{"formula": "gallium monoselenide", "sg": "P2/m, No. 10", "xc": "r2SCAN+rVV10", "cell volume [Å³]": 205.0, "number of atoms in the cell": 8, "volume per atom [Å³]": 25.63}
{"formula": "In2BP2As", "sg": "Imm2, No. 44", "xc": "MACE-MPA-0 (machine-learned potential)", "conventional cell volume [Å³]": 264.2, "number of formula units Z": 2}
{"formula": "Ag3InF6", "sg": "P-31c, No. 163", "xc": "r2SCAN+rVV10", "unit-cell volume (20 atoms) [Å³]": 288.8}
{"formula": "NbH3", "sg": "Pm-3n", "xc": "DFT (r2SCAN)", "cell volume V (Z = 2) [Å³]": 50.16}
{"formula": "Zr4SiCdC2", "sg": "P-6m2", "xc": "DFT (r2SCAN)", "conventional cell volume (Z = 1) [Å³]": 138.5}
{"formula": "MgSc3O", "sg": "Pm-3m, No. 221", "xc": "DFT (LDA)", "cell volume [Å³]": 84.38, "number of formula units Z": 1}
{"formula": "SrYAu2Zn2", "sg": "P-3m1, No. 164", "xc": "PET-OMat-S (machine-learned potential)", "cell volume (6 atoms) [Å³]": 140.3, "volume per atom [Å³]": 23.39}
{"formula": "SrSb", "sg": "P63/mmc, No. 194", "xc": "DFT (r2SCAN)", "conventional cell volume (Z = 2) [Å³]": 149.6}
{"formula": "TiSnSe4", "sg": "Imma, No. 74", "xc": "PET-OMat-S (machine-learned potential)", "volume of the unit cell (24 atoms) [Å³]": 617.0}
{"formula": "Mn3Ge", "sg": "P42/n, No. 86", "xc": "DFT (r2SCAN)", "cell volume V [Å³]": 475.8, "number of atoms in the cell": 32}
{"formula": "Ba3Ta2O8", "sg": "R-3m, No. 166", "xc": "DFT (PBEsol)", "unit cell volume (hexagonal axes) [Å³]": 665.5, "number of atoms in the cell": 39}
{"formula": "VNi2Si3", "sg": "Ibam, No. 72", "xc": "SevenNet-l3i5 (machine-learned potential)", "cell volume (Z = 4) [Å³]": 325.1}
{"formula": "K3Mn10Ge2As5", "sg": "P4mm, No. 99", "xc": "DFT (r2SCAN)", "unit-cell volume (Z = 1) [Å³]": 428.8}
{"formula": "Hf5Rh2In4", "sg": "Pbam", "xc": "DFT (r2SCAN)", "unit cell volume [Å³]": 441.3, "number of formula units Z": 2}
{"formula": "Rb2InGe4As7", "sg": "Cm, No. 8", "xc": "DFT (r2SCAN)", "conventional cell volume (Z = 2) [Å³]": 804.4, "volume per atom [Å³]": 28.73}
{"formula": "Zr5Sn3N", "sg": "P63/mcm, No. 193", "xc": "DFT (r2SCAN)", "unit cell volume [Å³]": 357.5, "number of formula units Z": 2}
{"formula": "AgBi2S3F", "sg": "P21/m", "xc": "hybrid DFT (HSE06)", "remark": "doubtful: it relaxed to a cell whose proportions differ from the given one's by over 8%", "volume of the unit cell [Å³]": 315.3, "number of atoms in the cell": 14, "volume per atom [Å³]": 22.52}
{"formula": "NaMn2F6", "sg": "P-1, No. 2", "xc": "DFT (PBE)", "unit cell volume (9 atoms) [Å³]": 132.2}
{"formula": "Ti2Nb2Ru", "sg": "R-3m", "xc": "DFT (r2SCAN)", "cell volume (hexagonal axes) [Å³]": 246.4, "number of atoms in the cell": 15}
{"formula": "MgAl2SnO6", "sg": "R32, No. 155", "xc": "DFT (r2SCAN)", "cell volume (hexagonal axes) [Å³]": 285.6, "number of atoms in the cell": 30, "volume per atom [Å³]": 9.521}
{"formula": "Li6CuAl2", "sg": "R-3m, No. 166", "xc": "DFT (r2SCAN)", "cell volume (hexagonal axes, 27 atoms) [Å³]": 412.0}
{"formula": "NbHPo2", "sg": "R3m", "xc": "r2SCAN+rVV10", "volume of the unit cell (hexagonal axes) [Å³]": 264.1, "number of atoms in the cell": 12}
{"formula": "Y3Zn2In", "sg": "P4/mmm", "xc": "r2SCAN+SOC", "unit cell volume (Z = 1) [Å³]": 143.2}
{"formula": "ThRhSi3", "sg": "I4mm, No. 107", "xc": "DFT (r2SCAN)", "unit cell volume (Z = 2) [Å³]": 175.7}
{"formula": "titanium orthosilicate", "sg": "F-43m, No. 216", "xc": "DFT (LDA)", "cell volume [Å³]": 482.2, "number of formula units Z": 4, "volume per atom [Å³]": 20.09}
{"formula": "LuScSbAs", "sg": "R3m", "xc": "r2SCAN+rVV10", "unit cell volume (hexagonal axes, Z = 3) [Å³]": 285.5}
{"formula": "AgAl3", "sg": "P2/c", "xc": "DFT (r2SCAN)", "unit cell volume [Å³]": 130.9, "number of formula units Z": 2}
{"formula": "Al3B5N8", "sg": "P3m1, No. 156", "xc": "PBE+D3(BJ)", "cell volume V [Å³]": 155.7, "number of formula units Z": 1, "volume per atom [Å³]": 9.733}
{"formula": "CaHg2", "sg": "P6/mmm, No. 191", "xc": "DFT (PBEsol)", "unit cell volume (3 atoms) [Å³]": 73.19}
{"formula": "Sr2MnWO6", "sg": "C2/m, No. 12", "xc": "r2SCAN+U", "volume of the conventional unit cell (Z = 2) [Å³]": 259.2, "volume per atom [Å³]": 12.96}
{"formula": "CaHgI2", "sg": "R-3m", "xc": "DFT (PBEsol)", "unit cell volume (hexagonal axes, 12 atoms) [Å³]": 481.5}
{"formula": "cadmium pyrosulfate", "sg": "C2, No. 5", "xc": "DFT (r2SCAN)", "cell volume [Å³]": 279.8, "number of formula units Z": 2}